Simulation summary

According to DFT-PBE, the (100) surface of LaRhGe3 [I4mm] (4.5 Å film) (remark: doubtful) has a density of states within about 0.2 eV of the Fermi level of 0.714 states/eV per atom.
According to DFT-PBE, Ti₂InN MAX phase has a density of states within about 0.2 eV of the Fermi level of 0.562 states/eV per atom.
At the PBE+D3(BJ) level, a two-dimensional structure of GeSe₂ (bilayer, parallel stacking, Se above subsurface Se) shows a density of states within about 0.2 eV of the Fermi level of 0.254 states/eV per atom and a binding energy of the two layers of 0.387 J/m².
According to DFT (LDA), B2 HfRu [Pm-3m, No. 221] has a density of states within about 0.2 eV of the Fermi level of 0.231 states/eV per atom, a mean Fermi velocity of 6.940 10⁵ m/s, a shear modulus (Hill average) of 108.1 GPa, a Young's modulus (Hill average) of 281.2 GPa, an elastic constant C11 of 428.3 GPa and an elastic constant C12 of 137.7 GPa.
At the AM05 level, Ni₄GeSi₃ [R3, No. 146] ((0001) in-plane biaxial strain of -3%, no out-of-plane cell relaxation) shows a density of states within about 0.2 eV of the Fermi level of 0.353 states/eV per atom.
According to vdW-DF-cx, AlTi [P63/mmc] has a density of states within about 0.2 eV of the Fermi level of 1.159 states/eV per atom and a mean Fermi velocity of 3.051 10⁵ m/s.
At the PBE+D3(BJ) level, a two-dimensional structure of Cr₂S₂Se (bilayer, parallel stacking, S above subsurface S) shows a density of states within about 0.2 eV of the Fermi level of 0.669 states/eV per atom, a spin polarisation near the Fermi level of 14.13 % and a largest spin moment on one atom of 2.260 μB.
According to WC, AlB2-type TaB₂ ((11-20) plane strained biaxially by -1%) has a density of states within about 0.2 eV of the Fermi level of 0.312 states/eV per atom and a mean Fermi velocity of 9.076 10⁵ m/s.
At the AM05 level, diamond cubic Sn (-0.8% [110] uniaxial strain) shows a density of states within about 0.2 eV of the Fermi level of 0.065 states/eV per atom, an energy relative to the unstrained cell of 0.375 meV/atom and a uniaxial stress, positive in tension of -0.420 GPa.
According to DFT-r2SCAN, TaWMo₂ [Fm-3m, No. 225] has a density of states within about 0.2 eV of the Fermi level of 0.432 states/eV per atom, a shear modulus (Hill average) of 120.5 GPa, a Young's modulus (Hill average) of 314.6 GPa, an elastic constant C11 of 480.7 GPa, an elastic constant C12 of 164.3 GPa and an elastic constant C44 of 100.3 GPa.
At the DFT-PBEsol level, D022 NbAl₃ shows a density of states within about 0.2 eV of the Fermi level of 0.133 states/eV per atom, a Drude plasma energy (mean over directions) of 1.653 eV, a Drude plasma energy (in the basal plane) of 1.611 eV, a Drude plasma energy (along c) of 1.732 eV, a resistivity times mean free path, ρλ (mean over directions) of 73.55 10⁻¹⁶ Ω m² and a resistivity times mean free path, ρλ (in the basal plane) of 78.22 10⁻¹⁶ Ω m².
At the DFT-PBEsol level, bcc Na shows a density of states within about 0.2 eV of the Fermi level of 0.458 states/eV per atom, a mean Fermi velocity of 10.70 10⁵ m/s, a Drude plasma energy (mean over directions) of 6.027 eV and a resistivity times mean free path, ρλ (mean over directions) of 13.99 10⁻¹⁶ Ω m². Experimentally, it has a plasma energy of 5.71 eV (bcc, optical).
According to DFT-PBE, PdTe2 [P-3m1] (-1.5% uniaxial strain along [11-20]) has a density of states within about 0.2 eV of the Fermi level of 0.494 states/eV per atom, a mean Fermi velocity of 6.382 10⁵ m/s, an energy relative to the unstrained cell of 1.241 meV/atom and a uniaxial stress, positive in tension of -1.069 GPa.
According to DFT-r2SCAN, alpha-Ti has a density of states within about 0.2 eV of the Fermi level of 0.836 states/eV per atom and a mean Fermi velocity of 3.342 10⁵ m/s.
At the SCC-DFTB (tight binding) level, Ag [Fm-3m] shows a density of states within about 0.2 eV of the Fermi level of 0.337 states/eV per atom and a mean Fermi velocity of 11.67 10⁵ m/s.
At the DFT-PBE level, Lu [P63/mmc] shows a density of states within about 0.2 eV of the Fermi level of 1.710 states/eV per atom and a mean Fermi velocity of 3.045 10⁵ m/s.
According to revPBE, Mo₂CoNi [Pmmm, No. 47] has a density of states within about 0.2 eV of the Fermi level of 0.773 states/eV per atom and a mean Fermi velocity of 3.539 10⁵ m/s.
According to rev-vdW-DF2, D022-TiGa3 [I4/mmm] (+1% biaxial strain in the (001) plane, other dimensions held) has a density of states within about 0.2 eV of the Fermi level of 0.390 states/eV per atom, a mean Fermi velocity of 5.220 10⁵ m/s, an energy relative to the unstrained cell of 2.313 meV/atom and a mean in-plane stress, positive in tension of 2.612 GPa.
At the DFT-PBEsol level, alpha-Zr [P6₃/mmc, No. 194] ((0001) plane strained biaxially by -1%) shows a density of states within about 0.2 eV of the Fermi level of 1.041 states/eV per atom, a mean Fermi velocity of 2.981 10⁵ m/s, a Drude plasma energy (mean over directions) of 4.179 eV, a Drude plasma energy (in the basal plane) of 3.937 eV, a Drude plasma energy (along c) of 4.625 eV and a resistivity times mean free path, ρλ (mean over directions) of 11.89 10⁻¹⁶ Ω m².
At the DFT-PBE level, hcp Hf (+6.75% shear deformation between [1-100] and [11-20]) shows a density of states within about 0.2 eV of the Fermi level of 0.896 states/eV per atom, a Drude plasma energy (mean over directions) of 4.150 eV, a resistivity times mean free path, ρλ (mean over directions) of 13.16 10⁻¹⁶ Ω m², an energy relative to the unstrained cell of 18.39 meV/atom and a shear stress of 3.679 GPa.
According to AM05, MgGeAs₂ [P3m1, No. 156] has a density of states within about 0.2 eV of the Fermi level of 0.229 states/eV per atom and a mean Fermi velocity of 2.479 10⁵ m/s.
At the PW91 level, B1 ScAs ((001) plane strained biaxially by -2%) shows a density of states within about 0.2 eV of the Fermi level of 0.134 states/eV per atom.
According to PBE+SOC, Au [Fm-3m] (+1.5% biaxial strain in the (110) plane) has a density of states within about 0.2 eV of the Fermi level of 0.295 states/eV per atom and a mean Fermi velocity of 12.96 10⁵ m/s.
At the DFT-PBEsol level, ZrTa₂C₃ [P-3m1, No. 164] shows a density of states within about 0.2 eV of the Fermi level of 0.285 states/eV per atom.